First-principles data

crystal & symmetry & case & method & remark & result \\
\hline
GdNi$_{2}$Ga & Pnma, orthorhombic & - & r2SCAN meta-GGA & the magnetic order is undecided & largest atomic moment 7.06 μB; magnetisation 1.30 T; size of the spin polarisation at Fermi level 6 %; lead of parallel spins over the best other order 3 meV per magnetic atom \\
KSeH & R3m, rhombohedral & - & HSE06 hybrid DFT & - & computed band gap 3.79 eV \\
Mg$_{2}$RhSi & P6$_{3}$/mmc, hexagonal & - & PET-OMAD-S (machine-learned potential) & - & formation energy -0.56 eV per atom \\
Pt in place of Ni at the interface of NiSi(101) on Si(111) & - & 1.95×10¹⁴ per cm² & HSE06 hybrid DFT & an idealized interface; the same calculation in r2SCAN failed its lab check & segregation energy (from the interior of NiSi) -0.22 eV; shift of the electron barrier (doped less clean) -0.04 eV \\
Bi3InTe6 & R3m & - & r2SCAN+rVV10 shifted to the HSE06 gap & - & computed onset above band gap 0.67 eV; onset of direct absorption at 10 per μm 1.37 eV; direct absorption at 589 nm 57 per μm; efficiency of an ideal solar cell 0.5 μm thick by direct absorption 8.9 % \\
ZrCr2SiC4 & P3m1 & - & MACE-MPA-0 (machine-learned potential) & - & shear modulus (Hill average) 44.11 GPa; Young's modulus (Hill average) 116.7 GPa; elastic constant C11 241.7 GPa; elastic constant C12 127.9 GPa; elastic constant C13 96.91 GPa; elastic constant C33 85.91 GPa \\
triclinic Na$_{4}$P$_{4}$O$_{12}$·4H$_{2}$O & - & holes in the valence band & r2SCAN + SOC & The holes are so heavy that they may hop rather than move in bands, which the calculation assumes & Seebeck coefficient at 600 K (doping 1e+18 per cm³) 787 μV/K; Seebeck coefficient at 600 K (doping 1e+19 per cm³) 589 μV/K; Seebeck coefficient at 600 K (doping 1e+20 per cm³) 390 μV/K; Seebeck coefficient at 600 K (doping 1e+21 per cm³) 190 μV/K \\
MgAu14Ge & Amm2 & - & r2SCAN meta-GGA & - & plasma frequency 5.57 eV; rms Fermi velocity 8.26 ×10⁵ m/s; resistivity times mean free path 14.1 ×10⁻¹⁶ Ω m²; lowest plasma frequency 5.45 eV; highest plasma frequency 5.79 eV; resistivity times mean free path along best axis 13.5 ×10⁻¹⁶ Ω m² \\
Ag2CdSiTe3S & Cm & holes & r2SCAN + SOC & The undoped crystal's own electrons and holes change the coefficient by 10 μV/K or more up to 10¹⁹ per cm³ at 900 K, and the second set's often at heavier doping and lower temperature too. Those values hang on the gap, and on giving electrons and holes the same relaxation time. r2SCAN usually makes a gap too narrow. HSE06 gives these bands a gap of 1.13 eV & highest power factor over relaxation time (300 K) 9.8 ×10¹⁰ W/(m K² s); highest power factor over relaxation time (600 K) 28 ×10¹⁰ W/(m K² s); highest power factor over relaxation time (900 K) 43 ×10¹⁰ W/(m K² s) \\
Hf$_{3}$Te & P1, triclinic & - & HSE12s & - & density of states within about 0.4 eV of the Fermi level 0.509 states/eV per atom \\
Cu$_{4}$FeTiO$_{6}$ & P$\bar{1}$, triclinic & - & r2SCAN+U & - & gain of a spin spiral over the lowest collinear order 1.0 meV per magnetic atom; period of the spin spiral 18 Å; angle from collinear of the spiral's nearest spins that turn 59 °; twist of the spin spiral 205 ° per nm \\
Sc2Pt & P-62m & - & r2SCAN meta-GGA & - & reflectance (450 nm) 38 %; reflectance (550 nm) 36 %; reflectance (633 nm) 46 %; reflectance (650 nm) 48 % \\